Computed values

## LaWN3 (lanthanum tungsten nitride) (P4mm)
DFT-r2SCAN results
intensity reflection coefficient at 450 nm: 35 %
intensity reflection coefficient at 550 nm: 31 %
intensity reflection coefficient at 633 nm: 29 %
intensity reflection coefficient at 650 nm: 29 %